Within DFT (LDA), cubic NbC (+1.5% axial strain along [001] at fixed cross-section) is found to have a resistivity times mean free path, ρλ (in the basal plane) of 7.055 10⁻¹⁶ Ω m², a resistivity times mean free path, ρλ (along c) of 7.139 10⁻¹⁶ Ω m², an energy relative to the unstrained cell of 5.184 meV/atom and a uniaxial stress, positive in tension of 10.27 GPa.

Within DFT-r2SCAN, Li<sub>4</sub>SiBr<sub>8</sub> [P-42m, no. 111] is found to have a density of 3.34 g/cm³ and a cohesive energy of 3.05 eV/atom.

ilmenite-type TiSnO3 [R-3] was studied in DFT-r2SCAN, where its theoretical least direct gap equals 1.87 eV.

Within PBEsol, fully quasi-harmonic, ZnPdPt2O6 [Cmmm] is found to have a mean linear thermal expansion at 300 K in the full quasi-harmonic approximation by PBEsol of 6.3 10⁻⁶/K.

Within r2SCANh, MgAlPSe [Pmn21] is found to have a formation energy of -1.06 eV/atom.

Ba<sub>3</sub>SiO<sub>5</sub> [I4/mcm, no. 140] was studied in r2SCAN+rVV10, where its density equals 5.84 g/cm³, its energy above competing phases equals -10 meV/atom and its cohesive energy equals 6.09 eV/atom.

PtHgCd<sub>2</sub> [P4/mmm, no. 123] was studied in DFT-r2SCAN, where its density equals 13.14 g/cm³, its energy above competing phases equals 101 meV/atom, its cohesive energy equals 2.25 eV/atom and its states at Fermi level equals 0.31 per eV per atom.

Ba<sub>3</sub>SbF<sub>4</sub> [P-3m1, no. 164] was studied in r2SCAN+rVV10, where its formation energy equals -3.31 eV/atom.